Calculated properties

G₀W₀@r2SCAN predicts that stannous tungstate [Cc] (gap: G0W0) has a computed least direct gap by G0W0, before the exciton of 2.33 eV.